Computed values

[vdW-DF2] PtIrCaO6 in P312, no. 149: volume of the unit cell = 124.3 Å³, number of atoms in the cell = 9
[r²SCAN+U] V3Fe2MnO12 in Cc, no. 9: volume of the unit cell = 751.0 Å³, number of atoms in the cell = 72
[rev-vdW-DF2] TaSn2VTe7Se in Pm, no. 6: volume of the unit cell = 341.9 Å³, number of formula units Z = 1
[LDA] ZrLi2K2Se4 in C2/m, no. 12: volume of the unit cell = 406.7 Å³, number of formula units Z = 2